Crystal; Space group; Case; Functional; Result
Ag1 Al1 Se4 Si1; I4̄, #82; -; HSE06 hybrid DFT; "calculated least direct gap 3.42 eV; calculated band gap with spin-orbit coupling 3.13 eV"
CuAg9; C2/m; -; r2SCAN meta-GGA; magnetic moment 0.00 μB/atom
K3 Mg1 O12 P3 Zn2; C2, #5; in the unit cell of K₃MgZn₂As₃O₁₂; r2SCAN meta-GGA; calculated band gap 4.64 eV
delafossite cuprous ferrite; R3̄m, #166; -; G0W0 from r2SCAN; "splitting of the conduction edge between the spins by G0W0 from r2SCAN 0.00 eV; splitting of the valence edge between the spins by G0W0 from r2SCAN 0.00 eV"
MoAl12; Im-3; (100) surface, ending in 4 Al over MoAl4; r2SCAN meta-GGA; work function 4.11 eV
Cl6 Ge1 Mn2; C2/m, #12; -; r2SCAN+U+rVV10; "quadrupole coupling size (Ge) 10.4 MHz; highest NQR line (Ge) 1.71 MHz"
alpha-tantalum hemicarbide; P3̄m1, #164; -; r2SCAN meta-GGA; "field gradient Vzz (Ta) -8.43 ×10²¹ V/m²; field gradient's asymmetry (Ta) 0.00; quadrupole coupling size (Ta) 646 MHz; highest NQR line (Ta) 138 MHz; field gradient Vzz (C) 0.01 ×10²¹ V/m²"
Ca2 Sr2 Zn3; R3̄m, #166; Caᵢ⁰, supercell size: 28 atoms; r2SCAN meta-GGA; density of states within about 0.4 eV of the Fermi level 0.761 states/eV per atom
Mn3Fe5; Cmmm; -; r2SCAN meta-GGA; "plasma frequency 3.62 eV; rms Fermi velocity 3.13 ×10⁵ m/s; resistivity times mean free path 12.9 ×10⁻¹⁶ Ω m²; lowest plasma frequency 3.15 eV; highest plasma frequency 4.25 eV; resistivity times mean free path along best axis 9.06 ×10⁻¹⁶ Ω m²"
platinum diselenide; R3̄m, #166; -; HSE06 + spin-orbit coupling; "undoped conductivity over relaxation time (a, 300 K) 0.00056 ×10¹⁸ per Ω m s; undoped conductivity over relaxation time (a, 600 K) 0.14 ×10¹⁸ per Ω m s; undoped conductivity over relaxation time (a, 900 K) 1.1 ×10¹⁸ per Ω m s; undoped conductivity over relaxation time (c, 300 K) 0.00095 ×10¹⁸ per Ω m s; undoped conductivity over relaxation time (c, 600 K) 0.20 ×10¹⁸ per Ω m s; undoped conductivity over relaxation time (c, 900 K) 1.4 ×10¹⁸ per Ω m s"
K3 O6 Pr1 Sb2; P3̄m1, #164; -; r2SCAN meta-GGA; formation energy -2.11 eV/atom
Ge1 Ta8; R3̄, #148; -; r2SCAN meta-GGA; "density 15.80 g/cm³; cohesive energy 7.54 eV/atom; states at Fermi level 1.043 per eV per atom"
Na2CuSnCl6; R3; at 2 GPa; r2SCAN-L; density of states within about 0.2 eV of the Fermi level 0.213 states/eV per atom
Rh4 Sb4 Sr3; Immm, #71; -; r2SCAN meta-GGA; "width of hyperbolic range 0.00 eV; mean interband ε2 from 800 to 2500 nm 28"
Ca2 Fe6 O11; R3̄m, #166; -; HSE06 hybrid DFT; calculated band gap 4.09 eV
Ga5 Mo2; P4/mbm, #127; -; r2SCAN meta-GGA; "density 8.09 g/cm³; energy above competing phases 57 meV/atom; cohesive energy 3.76 eV/atom; states at Fermi level 0.47 per eV per atom"
C6 Mn22 Ni1; Fm3̄m, #225; -; r2SCAN meta-GGA; "electrons per atom (filled shells, Mn 3d) 5.7; band centre from the Fermi level (filled shells, Mn 3d) -2.90 eV; electrons per atom (filled shells, Ni 3d) 8.9; band centre from the Fermi level (filled shells, Ni 3d) -2.05 eV; electrons per atom (filled shells, C 2p) 3.6; band centre from the Fermi level (filled shells, C 2p) -5.27 eV"
ordered Ta₀.₂₅Nb₀.₇₅Ru; Imm2, #44; -; r2SCAN meta-GGA; "density of states within about 0.4 eV of the Fermi level 0.874 states/eV per atom; highest zone-centre vibration of the computed cell 238.2 cm⁻¹; energy of mixing from TaRu and NbRu in the Cmmm structure 0.547 meV/atom"
α-MoO3; Pnma; at 300 K; r2SCAN+rVV10; "lattice thermal conductivity 8.1 W/(m K); isotopically pure lattice thermal conductivity 8.2 W/(m K); lattice thermal conductivity in 100 nm grains 6.2 W/(m K); lattice thermal diffusivity 3.4 mm²/s; isochoric heat capacity 2.42 MJ/(m³ K); heat capacity weighted anharmonic linewidth percent of frequency 2.0"
Y4PtAu3; Pmm2; -; r2SCAN meta-GGA; bulk modulus 94 GPa
calcium oxalate; Pmna, #53; N_O, Wyckoff position 8i (0.18, 0.05, 0.39); HSE06 hybrid DFT; "transition level above valence band (+1/0) 2.65 eV; transition level below conduction band (+1/0) 2.28 eV; transition level above valence band (0/-1) 3.03 eV; transition level below conduction band (0/-1) 1.90 eV"
As1 Ge1 Rb1; R3m, #160; -; r2SCAN+rVV10; "electron density of states mass 0.13 m_e; effective density of conduction states at 300 K 1.2e+18 per cm³; distance to the next conduction band 1.46 eV; hole mass 0.31 m_e; hole density of states mass 1.1 m_e; effective density of valence states at 300 K 2.9e+19 per cm³"
Po1 S8 Sn3; R3̄m, #166; -; r2SCAN+rVV10; "exfoliation energy 15.5 meV/Å²; exfoliation energy 62 meV/atom; exfoliation energy from a better stacking 15.9 meV/Å²"
Bi1 Cd1 In1 Mg1; Pmmm, #47; [001] axis strained uniaxially by -1.6%; vdW-DF-C09; lowest optical phonon at the zone centre (negative if imaginary) 25.40 cm⁻¹
Ce1 I8 Rb1 Tl2; P1̄, #2; -; r2SCAN+rVV10; states at the Fermi level 0.34 per eV per atom
aluminogermanate sodalite Li₄Al₃Ge₃O₁₂I; -; absolute temperature 600 K; r2SCAN meta-GGA; "lattice thermal conductivity 3.2 W/(m K); isotopically pure lattice thermal conductivity 3.2 W/(m K); lattice thermal conductivity in 100 nm grains 2.2 W/(m K); lattice thermal diffusivity 1.2 mm²/s; isochoric heat capacity 2.57 MJ/(m³ K); heat capacity weighted anharmonic linewidth percent of frequency 3.3"
C₁₁H₁₂ClNO₄; P1̄, #2; -; r2SCAN+rVV10; nearest neighbours (H–Cl) 1.99 Å
molybdenum borocarbide; Cmcm, #63; -; r2SCAN meta-GGA; "mean on site force constant (Mo) 266 N/m; mean on site force constant (B) 226 N/m; mean on site force constant (C) 244 N/m"
Cs1 F9 Ti3; C2/m, #12; -; r2SCAN+U; "resistivity times mean free path along worst axis 849 ×10⁻¹⁶ Ω m²; spin polarisation of current 100 %"
HfV3N2; Amm2; -; r2SCAN meta-GGA; lowest optical phonon at the zone centre (negative if imaginary) -70.08 cm⁻¹
F4 Mo1 O2 Tl2; Ama2, #40; -; r2SCAN meta-GGA; "quadrupole coupling size (O) 3.41 MHz; highest NQR line (O) 1.01 MHz"
C₆H₄BrClO; P2₁/c, #14; -; r2SCAN+rVV10; "hole mass (along b) 2.1 m_e; hole mass (at 8° from c) 4.3 m_e; hole mass (at 8° from the normal to the bc plane) 35 m_e"